First-principles data

When C4H4CoN2O6V2 (space group C2/c, no. 15) is calculated with r2SCAN+rVV10, the elastic constant (C44) is 23.8 GPa, the elastic constant (C55) is 40.6 GPa, the elastic constant (C66) is 26.4 GPa, the elastic constant (C15) is 4.7 GPa, the elastic constant (C25) is -0.5 GPa and the elastic constant (C35) is -0.3 GPa.
We ran r2SCAN on NiCuAl (space group Cmcm, no. 63) and found that its colour CIELAB (L*) is 79, its colour CIELAB (a*) is 2, its colour CIELAB (b*) is 23 and its colour CIELAB (C*) is 23.
When NaBaCoH6 (space group F-43m) is calculated with vdW-DF2, the lowest optical phonon at the zone centre (negative if imaginary) is 104.3 cm⁻¹.
We ran PET-OMat-S (machine-learned potential) on GaAl4As4P (space group I-4m2, no. 119) and found that its lowest optical phonon at the zone centre (negative if imaginary) is 67.94 cm⁻¹, its mean lattice thermal conductivity at 300 K is 29.73 W/(m K), its lattice thermal conductivity across the c axis at 300 K is 35.49 W/(m K) and its mean lattice thermal conductivity at 300 K with a single isotope of each element is 29.92 W/(m K).
We ran DD-RSH-CAM with spin-orbit coupling on RbLaSe4 (space group P4/nbm, no. 125) and found that its calculated band gap is 1.9 eV.
When an aluminum–iron defect pair (Al_Ga–Fe_Ga) in β-Ga2O3 (space group C2/m, no. 12) is calculated with HSE06 (remark: another spin is within 0.1 eV), the net spin moment (charge +1) is 4 μB.
Experimentally, MgGeP2 (sphalerite, F-43m) has a band gap of 2.0 eV. When chalcopyrite MgGeP2 is calculated with MGGAC, the calculated smallest direct gap is 2.138 eV.
We ran r2SCAN on YScPt (space group P-62m, no. 189) and found that its calculated band gap with spin-orbit coupling is 0.00 eV.
When BaAg2Pa2S7 (space group I4/mmm) is calculated with r2SCAN+rVV10, the field gradient Vzz (Ag) is 6.10 ×10²¹ V/m², the field gradient's asymmetry (Ag) is 0.00, the field gradient Vzz (Ba) is -1.32 ×10²¹ V/m², the field gradient's asymmetry (Ba) is 0.00, the quadrupole coupling size (Ba) is 7.55 MHz and the highest NQR line (Ba) is 3.78 MHz.
When Hg5S3Se2 (space group Cm, no. 8) is calculated with mBJ, the calculated band gap is 0.3 eV.
We ran r2SCAN on Yb(SeO3)F (space group P-1, no. 2) and found that its sizes of spin moments (with spin-orbit coupling, Yb) is 0.87 μB.
When Au5GeSb (space group P4/mmm) is calculated with PBEsol, the density of states within about 0.2 eV of the Fermi level is 0.246 states/eV per atom, the shear modulus (Hill average) is 19.45 GPa, the Young's modulus (Hill average) is 55.43 GPa, the elastic constant C11 is 143.6 GPa, the elastic constant C12 is 101.0 GPa and the elastic constant C13 is 115.8 GPa.